Calculations on TiTeSe in F-43m with DFT-r2SCAN yield a magnetic moment of 0.00 μB per formula unit.
With DFT-r2SCAN, we obtain for SrNiC2 in Amm2, no. 38 a magnetic moment of 0.00 μB per formula unit.
With HSE06+D3, we obtain for As2Te3 in C2/m, no. 12 a magnetic moment of 0.00 μB per formula unit.
Calculations on La4B2N5 in C2/m with DFT-r2SCAN yield a magnetic moment of 0.00 μB per formula unit.
With DFT-r2SCAN, we obtain for NbFeB in P-62m a magnetic moment of 0.4 μB per formula unit.
Calculations on CdTeO3 in Pnma, no. 62 with r²SCAN+rVV10 yield a magnetic moment of 0.00 μB per formula unit.
Calculations on LuY2As3 in P-3m1, no. 164 with DFT-r2SCAN yield a magnetic moment of 0.00 μB per formula unit.
Calculations on EuLuN2 in P4/mmm, no. 123 with DFT-r2SCAN yield a magnetic moment of 6.0 μB per formula unit.